First-principles data

compound & symmetry & case & functional & remark & result \\
\hline
melt-quenched amorphous tantalum hafnium aluminum oxide (Ta0.5Hf0.28Al0.22O2.14) & - & - & r2SCAN+rVV10 & a learned potential made the glass & mass per unit volume 7.49 g/cm³ \\
amorphous Si92B8 oxynitride with 91% N & - & - & r2SCAN+rVV10 & a learned potential made the glass & optical dielectric constant 3.95; ε(0) 7.81 \\
inverse Heusler Fe2CuAl & - & - & r2SCAN & - & closest Fe–Al contact distance 2.51 Å; closest Fe–Cu contact distance 2.51 Å; smallest iron–iron separation d_min 2.51 Å \\
CuAl2-type Ta2Ni & - & - & r2SCAN & - & lattice vibrational free energy at 50 K 30 meV atom⁻¹; lattice vibrational free energy at 100 K 26 meV atom⁻¹; lattice vibrational free energy at 200 K 6 meV atom⁻¹; lattice vibrational free energy at 298 K -24 meV atom⁻¹; lattice vibrational free energy at 600 K -161 meV atom⁻¹; lattice vibrational free energy at 1000 K -402 meV atom⁻¹ \\
Sr3SbN & P6_3/mmc, No. 194 & 600 K & r2SCAN+rVV10 & - & median group velocity of heat-carrying phonons along the direction of lowest thermal conductivity 1.7 km s⁻¹; median phonon scattering time for heat-carrying modes in the direction of poorest heat conduction 4.1 ps \\
BaC2 & C2/c & - & r2SCAN & - & position of the strongest infrared absorption band 178 1/cm; integrated molar absorption coefficient of the strongest IR band 273 km/mol; ΣI_IR 888 km/mol; highest polar LO phonon frequency 321 1/cm \\
Ni5RhSe8 & F-43m & - & r2SCAN & - & normalized volume derivative of the magnetic moment, (V/M)(dM/dV) 16.1; bulk modulus B 98.4 GPa \\
xenotime YPO4 & I41/amd & Mg on Y's site, in the growth that favours it most & r2SCAN with HSE06 band edges & further charges may be stable & defect formation energy of the 0 charge state for EF at the valence band edge 2.27 eV; defect formation energy of the -1 charge state for EF at the valence band edge 3.63 eV \\